{"compound": "hexagonal PtMnGe", "space_group": "P6̄m2, No. 187", "method": "r²SCAN", "states at the Fermi level per eV per atom of its element (Mn 3d)": 0.38, "states at the Fermi level per eV per atom of its element (Pt 5d)": 0.18, "states at the Fermi level per eV per atom of its element (Ge 4s)": 0.048, "states at the Fermi level per eV per atom of its element (Ge 4p)": 0.28}
{"compound": "hexagonal Al₃CoLa₃Ge₂", "space_group": "P6̄2m, No. 189", "method": "r²SCAN", "states at the Fermi level per eV per atom of its element (La 5d)": 0.47, "states at the Fermi level per eV per atom of its element (La 4f)": 0.039, "states at the Fermi level per eV per atom of its element (Co 3d)": 0.48, "states at the Fermi level per eV per atom of its element (Al 3p)": 0.13, "states at the Fermi level per eV per atom of its element (Ge 4s)": 0.006, "states at the Fermi level per eV per atom of its element (Ge 4p)": 0.080}
{"compound": "orthorhombic Sc₄AsSe₃", "space_group": "Cmmm, No. 65", "method": "r²SCAN", "states at the Fermi level per eV per atom of its element (Sc 3d)": 0.91, "states at the Fermi level per eV per atom of its element (As 4s)": 0.004, "states at the Fermi level per eV per atom of its element (As 4p)": 0.049, "states at the Fermi level per eV per atom of its element (Se 4p)": 0.064}
{"compound": "cubic Pd₆La₆P₁₇", "space_group": "I4̄3m, No. 217", "method": "r²SCAN", "states at the Fermi level per eV per atom of its element (La 5d)": 0.48, "states at the Fermi level per eV per atom of its element (La 4f)": 0.030, "states at the Fermi level per eV per atom of its element (Pd 4d)": 0.16, "states at the Fermi level per eV per atom of its element (P 3p)": 0.093}
{"compound": "cubic Al₁₂Mg₁₆Y", "space_group": "I4̄3m, No. 217", "method": "r²SCAN", "states at the Fermi level per eV per atom of its element (Y 4d)": 0.67, "states at the Fermi level per eV per atom of its element (Al 3p)": 0.33}
{"compound": "Mo3P", "space_group": "I-42m", "method": "r²SCAN", "states at the Fermi level per eV per atom of its element (Mo 4d)": 0.86, "states at the Fermi level per eV per atom of its element (P 3p)": 0.082}
{"compound": "orthorhombic ZnAg₂Sr", "space_group": "Cmcm, No. 63", "method": "r²SCAN", "states at the Fermi level per eV per atom of its element (Sr 4d)": 0.49, "states at the Fermi level per eV per atom of its element (Ag 4d)": 0.028, "states at the Fermi level per eV per atom of its element (Zn 3d)": 0.004}
{"compound": "rhombohedral Al₃Co₃Si", "space_group": "R3̄m, No. 166", "method": "r²SCAN", "states at the Fermi level per eV per atom of its element (Co 3d)": 0.46, "states at the Fermi level per eV per atom of its element (Al 3p)": 0.21, "states at the Fermi level per eV per atom of its element (Si 3p)": 0.23}